Computed values

| Crystal | Symmetry | Theory | Unit-cell volume [Å³] | Number of atoms in the cell |
|---|---|---|---|---|
| bismuth manganese trioxide | No. 14 | r²SCAN+U | 490.8 | 40 |